Computed values

Task: estimate the DFT-r2SCAN result for MgSi in #2.
Answer: reflectance trough wavelength 740 nm and dip reflectivity R_dip 48 %

Task: estimate the DFT-r2SCAN result for Y3Ir2Si2 in #57.
Answer: density of states at the Fermi level 0.47 per eV per atom

Q: What does r2SCAN+rVV10 give for NaCdSe in #2?
A: The nearest-neighbour Cd–Se distance is 2.75 Å and the nearest-neighbour Na–Se distance is 2.94 Å.

Task: estimate the DFT-r2SCAN result for Cs2ZnSn in #63.
Answer: bulk elastic modulus 12 GPa